{"compound": "olivine LiCoAsO4", "method": "r2SCAN+U", "average electron effective mass [m_0]": 0.49}
{"compound": "AgZn2GaSe4", "space_group": "Pm", "system": "Ge substituting for Ga, 1 in 4", "method": "DFT-r2SCAN", "unit-cell parameter a [Å]": 6.711, "lattice parameter b [Å]": 4.037, "lattice parameter c [Å]": 7.150, "average distance from the impurity site to the 4 nearest atoms [Å]": 2.575, "ΔV_atom/V_atom [%]": 0.970}
{"compound": "MgZrSe2", "space_group": "#194", "method": "DFT-PBEsol", "calculated energy gap [eV]": 0.31}
{"compound": "Ag2In3Ga9", "space_group": "Immm", "method": "DFT-r2SCAN", "mean Bader atomic volume of silver [Å³]": 19.7, "mean Bader atomic volume of indium [Å³]": 23.1, "mean Bader atomic volume of gallium [Å³]": 18.7}
{"compound": "Rb2LiNbS4", "space_group": "#70", "method": "r2SCAN+rVV10", "VB1–VB2 splitting [eV]": 0.00}
{"compound": "SrCuAu4Ga2", "space_group": "#166", "method": "DFT-r2SCAN", "unscreened Drude plasma energy [eV]": 5.83, "minimum Drude plasma frequency over polarization directions [eV]": 2.83, "lowest bulk plasmon energy [eV]": 11.85, "plasmonic quality factor −ε1/ε2 at 633 nm": 0.56, "solar absorptivity of the opaque material [%]": 30, "T_vis of a 10 nm film [%]": 27}
{"compound": "Ca2LaYS4", "space_group": "#10", "method": "DFT-r2SCAN", "product of resistivity and electron mean free path along the least favourable axis [×10⁻¹⁶ Ω m²]": 26.4}
{"compound": "TaSn", "space_group": "#65", "method": "PET-MAD-S 1.6 (machine-learned potential)", "highest Γ-point phonon frequency of the simulation cell [1/cm]": 214.8}
{"compound": "Sr2BiMnS5", "space_group": "Cmc21", "system": "at 300 K", "method": "DFT-r2SCAN", "frequency at 50% cumulative lattice thermal conductivity [1/cm]": 34, "frequency at 90% cumulative lattice thermal conductivity [1/cm]": 113}
{"compound": "Zr4C2AsS", "space_group": "P-6m2", "method": "DFT-r2SCAN", "principal EFG component Vzz at the C site [×10²¹ V/m²]": 0.29, "C-site field-gradient asymmetry parameter": 0.00, "principal EFG component Vzz at the As site [×10²¹ V/m²]": -3.44, "As-site field-gradient asymmetry parameter": 0.00, "unsigned quadrupole coupling constant (QCC) of As [MHz]": 25.9, "frequency of the uppermost As NQR line [MHz]": 12.9}
{"compound": "In4C3", "space_group": "R-3m", "method": "DFT-HSE06", "lowest zone-center optical phonon frequency (negative if imaginary) [1/cm]": 67.62}
{"compound": "NiCuSn4", "space_group": "#123", "system": "shear strain of +3.6% between the [110] and [001] directions", "method": "PBEsol+DMFT", "largest local d moment surviving at long times in the paramagnet [Bohr magnetons]": 0.047, "max. d-shell μ_inst [Bohr magnetons]": 0.951, "quasiparticle mass enhancement": 1.074}
{"compound": "In5S7", "space_group": "#12", "system": "(010) surface plane, terminated by In5S7 over In5S7", "method": "DFT-r2SCAN", "work function Φ [eV]": 5.32}
{"compound": "Mg3Ni3MnO8", "space_group": "#166", "method": "r2SCAN+U", "Mg RMS displacement per axis at 0 K [Å]": 0.048, "Ni RMS displacement per axis at 0 K [Å]": 0.038, "Mn RMS displacement per axis at 0 K [Å]": 0.033, "O RMS displacement per axis at 0 K [Å]": 0.051}
{"compound": "Co6PdPt", "space_group": "#123", "method": "r2SCAN+DMFT at 600 K with a fixed double counting", "magnetic-ion contribution to the states at the poorer edge of the DMFT gap (0 if there is no gap or a wide band sets it) [%]": 0.00}
{"compound": "Ca2MgRh2In3", "space_group": "Cm", "method": "DFT-r2SCAN", "stiffness matrix element C44 [GPa]": 51.6, "stiffness matrix element C55 [GPa]": 32.0, "stiffness matrix element C66 [GPa]": 29.1, "stiffness matrix element C15 [GPa]": 0.5, "stiffness matrix element C25 [GPa]": 3.0, "stiffness matrix element C35 [GPa]": 2.7}